Simulation summary

Formula; Space group; System; Method; Remark; Result
Sr₃Ir₇Zn₂; R-3m, No. 166; -; DFT-r2SCAN; -; "modulus of rigidity 55.4 GPa; E 149 GPa; Poisson ratio 0.35; crystallographic density Dx 13.2 g/cm³; hydrostatic bulk modulus 161 GPa"
ZnO; -; Al migration by the interstitial mechanism, wurtzite, charge +3; DFT-r2SCAN; "In r2SCAN a form with the displaced host atom further from the guest, or the host further rearranged, lies up to 0.3 eV below the lowest compact form; this method missed its lab check"; migration barrier in the (0 0 1) plane 1.61 eV
Ru₂NiSn₃; Cmmm, No. 65; cell parameters taken from Fe₂NiSn₃; DFT-PBEsol; -; magnetization M 0.1 μB/atom
wurtzite-derived BeSiN₂; -; temperature: 300, bands: hse06, carriers: holes, doping: 19; phonons at Γ and the response to a field (r2SCAN); -; "static relative permittivity supplied to AMSET 8.4; effective polar optical phonon energy 123 meV"